DFT results

crystal; symmetry; theory; energy of formation [eV per atom]
orthorhombic NH4Al(CO3)(OH)2; Pnma, no. 62; r2SCAN+rVV10; -1.43
tetragonal Ti2Co5GaB2; P4/mbm, no. 127; r²SCAN; -0.49